DFT results

According to r²SCAN+rVV10, the Pt2B(0001)/Mg2Si(111) interface has a shortest distance across of 2.49 Å and an interface dipole of 2.48 eV.

According to r2SCAN, DyMn4Al8 intermetallic (I4/mmm, #139) (remark: 4f moments left out) has a log moment slope with log volume of 1.44 and a hydrostatic bulk modulus of 96.3 GPa.

According to r²SCAN+rVV10, As2TeS2 (C2/m) has a volume of 25 Å³/atom.

According to r²SCAN+D4+SOC, MgBiSbF8 (Cm, #8) has a mean electron effective mass of 2.52 m_e.

According to r2SCAN, Ba2Rh5B4 (Fmmm) has a resistivity times mean free path along worst axis of 24.3 ×10⁻¹⁶ Ω m².

At the r²SCAN+rVV10 level, C5Cl3MnO5Sn (P21/c) shows a theoretical band gap of 3.9 eV.

According to r²SCAN with HSE06 band edges, a missing Ge atom in copper germanium sulphide (Imm2, #44) (defect formation energy minimized over growth conditions) (remark: further charges may be stable) has a formation energy with Fermi level at valence band top (charge 0) of 2.86 eV, a formation energy with Fermi level at valence band top (charge -1) of 3.05 eV, a formation energy with Fermi level at valence band top (charge -2) of 3.40 eV and a formation energy with Fermi level at valence band top (charge -3) of 4.88 eV.

According to HSE06+SOC, E-phase TiNiSi has a undoped Seebeck coefficient (c, 300 K) of -53 μV/K, a undoped Seebeck coefficient (c, 600 K) of -41 μV/K and a undoped Seebeck coefficient (c, 900 K) of -38 μV/K.

At the r2SCAN level, Mn3Rh4Si (manganese rhodium silicide) (I4/mmm, #139) shows a states at the Fermi level of 0.54 per eV per atom.

According to r²SCAN+rVV10, CuIn2Se3I (Cm, #8) has a mean Bader basin volume (Cu) of 15.9 Å³, a mean Bader basin volume (In) of 21.2 Å³, a mean Bader basin volume (Se) of 32.4 Å³ and a mean Bader basin volume (I) of 42.5 Å³.

According to full matrix elements in PBEsol, on HSE06's bands, dialuminum trisulfide (R-3c, #167) has a hole mobility from full matrix elements of 41 cm²/(V s).

At the r2SCAN level, Sr2CaPN (P4/mmm, #123) shows a mean Bader charge (Sr) of 1.39 e, a mean Bader charge (Ca) of 1.40 e, a mean Bader charge (P) of -2.13 e and a mean Bader charge (N) of -2.04 e.

At the Stillinger-Weber (force field) level, ZnHgSe2 (Cm) shows a lowest optical phonon at the zone centre (negative if imaginary) of 51.21 cm⁻¹.

At the r²SCAN+rVV10 level, BaAu2SiSe4 (I222, #23) (for T = 600 K) shows a frequency below which heat is carried in 100 nm grains (50%) of 28 cm-1 and a frequency below which heat is carried in 100 nm grains (90%) of 74 cm-1.

At the r²SCAN with HSE06 band edges level, H in an interstitial position in HgRh2Se4 (mercury rhodium selenide) (Fd-3m, #227) (defect formation energy minimized over growth conditions) shows a formation energy with Fermi level at valence band top (charge +1) of 1.03 eV and a formation energy with Fermi level at valence band top (charge 0) of 1.97 eV.

At the HSE06+SOC level, pyrite-type platinum diantimonide shows a undoped conductivity over relaxation time (300 K) of 0.39 ×10¹⁸ per Ω m s, a undoped conductivity over relaxation time (600 K) of 3.6 ×10¹⁸ per Ω m s and a undoped conductivity over relaxation time (900 K) of 10 ×10¹⁸ per Ω m s.

According to r²SCAN+rVV10, C26H20MnN10O4S2 (P-1) has a field gradient Vzz (Mn) of -4.86 ×10²¹ V/m², a field gradient's asymmetry (Mn) of 0.20, a quadrupole coupling size (Mn) of 38.8 MHz, a highest NQR line (Mn) of 11.5 MHz, a field gradient Vzz (S) of 20.3 ×10²¹ V/m² and a field gradient's asymmetry (S) of 0.01.

According to r2SCAN, a dilute Si impurity in ErCu4Al8 intermetallic (I4/mmm, #139) (remark: it replaces Al; with a chemical potential of -0.06 eV for the replaced atom) has a heat of solution from its element of 0.80 eV.

According to PET-OMAD-S+D3(BJ) (machine-learned potential), MgCd2Zn3Te6 (Pmm2) has a formation energy of -0.4 eV/atom.

According to HSE06, lithiotantite (LiTa3O8) (remark: without LO-TO splitting) has a highest zone-center phonon frequency of 941 cm-1.

At the r2SCAN level, BaMg3Ag intermetallic (P21/m, #11) shows a nearest neighbours (Mg–Ag) of 2.90 Å and a nearest neighbours (Ba–Ag) of 3.27 Å.

According to r2SCAN, Cu2TiAl (Fm-3m) has a permittivity at 633 nm (ε1) of 0.44 and a permittivity at 633 nm (ε2) of 13.

According to MS-B86bl, Ga3Al2N4P (R3m, #160) (+2.4% [0001] uniaxial strain, lateral dimensions fixed) has a density of states within about 0.2 eV of the Fermi level of 0.065 states/eV per atom.

According to r2SCAN, the Mössbauer signal from 119Sn nuclei in FrLiSnF6 (francium lithium tin fluoride) (P312, #149) has an isomer shift against CaSnO3 or SnO2 (Sn) of -0.24 mm/s, a quadrupole splitting (Sn) of -0.08 mm/s, a field gradient Vzz (Sn) of 1.01 ×10²¹ V/m² and a field gradient's asymmetry (Sn) of 0.00.